Simulation summary

compound	symmetry	method	distance to the next valence band [eV]
C18H5F5	P-1	r2SCAN+rVV10	0.02
Cs6AuCl5	C2/m	r2SCAN+rVV10	0.86
GaSnBrCl2	P2_1/m, no. 11	r2SCAN+rVV10	0.09
ordered InI0.25Br0.75	Cmmm, no. 65	r2SCAN+rVV10	0.08
FrNH2	P2_1/m, no. 11	r2SCAN	0.00
Li4BeCl6	Cc, no. 9	r2SCAN	0.00
ordered Rb0.5Na0.5GaH4	R-3, no. 148	r2SCAN	0.03
Ag2HgOCl2	Cmc21	r2SCAN	0.18
Bi3AlSe6	Cmc2_1, no. 36	r2SCAN+rVV10	0.09
ordered LiIn0.5Al0.5Te2	I-4, no. 82	r2SCAN+rVV10	0.05
C12H15NOS	P-1, no. 2	r2SCAN+rVV10	0.12
ordered Mg0.25Cd0.25Zn0.5O	I-42m, no. 121	r2SCAN	0.04
Y2ZrS5	Cmcm, no. 63	r2SCAN+rVV10	0.58
CsCdRhBr6	P312, no. 149	r2SCAN+rVV10	0.00
K5LiBi2	P63/mmc	r2SCAN+rVV10	0.00
KLu(CO3)2	C2/c, no. 15	r2SCAN	0.14
zirconium tetraiodide (ZrI4)	C2/c, no. 15	r2SCAN+rVV10	0.00
Pr2PtO4	Cmce	r2SCAN	0.00
YScUO6	P-31c, no. 163	r2SCAN	0.21
2H-copper scandium oxide	P6_3/mmc, no. 194	r2SCAN	0.00
RbCaTaS4	P2_1/m, no. 11	r2SCAN+rVV10	0.04
KTl(SH)2	I4/m	r2SCAN	0.06
C13H17FO3S	P2_1, no. 4	r2SCAN+rVV10	0.11
Zr3Pd4Bi2Sb2	I-42m, no. 121	r2SCAN	0.00
K2TiTeO6	R3, no. 146	r2SCAN	0.05
AgHgSI	Pmma	r2SCAN+rVV10	0.00
CaAg5SbO6	P-31c, no. 163	r2SCAN	0.00
BaSr2(AsO4)2	R-3m	r2SCAN	0.00
RbHg2InS4	I222, no. 23	r2SCAN+rVV10	0.13
Na2LiCuTe2	Ibam, no. 72	r2SCAN	0.06
K2NaCdCl5	Cmc2_1, no. 36	r2SCAN+rVV10	0.00
ordered Na1.5Li0.5ThTe3	C2/m, no. 12	r2SCAN+rVV10	0.00